Computed values

DFT (r2SCAN) gives Ag6Se2ClF (space group R3) an E_above_hull of 29 meV per atom, a cohesive energy of 2.87 eV per atom and a ρ of 7.12 g/cm^3.
DFT (r2SCAN) gives Nb₂FeSi₂ (space group C2/m) a single-crystal elastic constant C44 of 135 GPa, a single-crystal elastic constant C55 of 122 GPa, a single-crystal elastic constant C66 of 137 GPa, a single-crystal elastic constant C15 of 5.2 GPa, a single-crystal elastic constant C25 of 0.2 GPa and a single-crystal elastic constant C35 of 15.3 GPa.
PET-OMat-S (machine-learned potential) predicts that Sn3Ge6Si (space group R3m) has a volume per atom of 27.2 Å³ per atom.
DFT (r2SCAN) predicts that MgCoIn (space group Pmmm) has a shear modulus μ of 46.8 GPa, a Young modulus of 115 GPa, a negative ratio of transverse to axial strain of 0.23, a ρ of 5.73 g/cm^3, a bulk modulus of elasticity of 69.8 GPa and a universal elastic anisotropy (AU) of 0.62.
DFT (r2SCAN) gives Ca₂US₄ (space group Pbam) an E_above_hull of 27 meV per atom, a cohesive energy of 5.22 eV per atom, a ρ of 4.32 g/cm^3 and a SOC-corrected formation energy of -2.155 eV per atom.
DFT-PBEsol predicts that the point defect Si_Au× in V₄AuSiC₂ (space group P6̄m2) (32-atom supercell) has a density of states within about 0.4 eV of the Fermi energy of 0.713 states/eV per atom.
DFT (r2SCAN) gives InAm₂NbO₇ (space group Imma) a zz component of the In electric-field-gradient tensor in its principal axis system of 11.6 ×10²¹ V/m², an asymmetry parameter η of the In EFG tensor of 0.68, an In quadrupolar coupling constant CQ (absolute value) of 217 MHz, a highest pure quadrupole resonance frequency of indium of 34.8 MHz, a zz component of the Nb electric-field-gradient tensor in its principal axis system of 11.1 ×10²¹ V/m² and an asymmetry parameter η of the Nb EFG tensor of 0.36.
DFT (r2SCAN) predicts that SrPtZn₄ (space group P6̄m2) has a worst-axis resistivity scaling figure of merit ρ0 × λ of 15.4 ×10⁻¹⁶ Ω m².
PET-MAD-S 1.6 (machine-learned potential) predicts that ordered Mg₀.₂Zn₀.₈O (space group I4̄m2) has a volume per atom of 11.8 Å³ per atom.
SevenNet-0 (machine-learned potential) predicts that Cd₂TaN₃ (space group C2/m) has a volume per atom of 13.0 Å³ per atom.
HSE06+D3 gives RaTl₂Po₂ (space group R3̄m) a volume per atom of 39.4 Å³ per atom.
DFT (r2SCAN) gives Ag₂ScAlO₄ (space group P3̄m1) (at T = 600 K) a phonon thermal conductivity along the a axis of 8.2 W m-1 K-1, a κL,b of 8.2 W m-1 K-1 and a κ_lat (c axis) of 9.4 W m-1 K-1.
DFT (r2SCAN) gives CaZnSnN₂ (space group Pbca) a formation energy per atom of -0.57 eV per atom.
r2SCAN+rVV10 gives AlC (space group R3̄m) a formation energy per atom of 0.32 eV per atom.
r2SCAN+rVV10 shifted to the HSE06 gap predicts that C₁₄H₁₄CdCl₂N₂O₄ (space group P1̄) has a long-wavelength index of refraction of 1.80, an electronic part of the relative permittivity (εel) of 3.25, a real part of the complex refractive index at 589 nm of 1.86, a long-wavelength birefringence of 0.414, a Δn at 589 nm of 0.485 and an Abbe no. of 20.
r2SCAN+rVV10 gives Fr₃GaO₃ (space group C2/m) an E_above_hull of 0.0 meV per atom, a ρ of 7.62 g/cm^3 and a SOC-corrected formation energy of -1.697 eV per atom.
DFT (r2SCAN) gives MnNi₂Cu (space group I4/mmm) a nearest-neighbour Mn–Ni distance of 2.50 Å and a nearest-neighbour Ni–Cu distance of 2.50 Å.
r2SCAN+rVV10 gives MnVS4 (space group C2/m) an imaginary part of the interband dielectric function at 0.5 eV of 29, an imaginary part of the interband dielectric function at 0.75 eV of 17, an imaginary part of the interband dielectric function at 1 eV of 9.4, an imaginary part of the interband dielectric function at 1.25 eV of 9.8, an imaginary part of the interband dielectric function at 1.5 eV of 11 and an imaginary part of the interband dielectric function at 2 eV of 12.
r2SCAN+rVV10 predicts that AgMg₂InSe₄ (space group I4̄2m) (at T = 300 K) has a cutoff frequency for 50% of the phonon heat transport in 100 nm grains of 47 cm^-1 and a cutoff frequency for 90% of the phonon heat transport in 100 nm grains of 103 cm^-1.
hybrid DFT (HSE06) predicts that FrTlTe₂ (space group I4/mcm) has a calculated direct gap Eg^dir of 1.57 eV, a calculated E_gap with SO coupling of 0.59 eV and a calculated minimum direct band gap with spin-orbit coupling of 1.42 eV.
r2SCAN with HSE06 band edges gives the point defect Ruᵢ in hafnium oxide (HfO₂) (space group Pca2₁) (growth conditions giving the lowest defect formation energy) (remark: further charges may be stable) a defect formation energy E^f for a mid-gap Fermi level of 5.14 eV.
r2SCAN+rVV10 gives K₂PaI₈ (space group C2/m) a Fermi-level DOS including spin-orbit effects of 0.25 per eV per atom.
DFT (r2SCAN) predicts that Sc₇Cu₂Se₂ (space group Imm2) has a formation energy per atom of -0.77 eV per atom.
r2SCAN+rVV10 predicts that BaLaAgSe₂S (space group Cmcm) has a single-crystal elastic constant C11 of 97.4 GPa, a single-crystal elastic constant C12 of 34.6 GPa, a single-crystal elastic constant C13 of 27.8 GPa, a single-crystal elastic constant C22 of 69.5 GPa, a single-crystal elastic constant C23 of 33.3 GPa and a single-crystal elastic constant C33 of 94.5 GPa.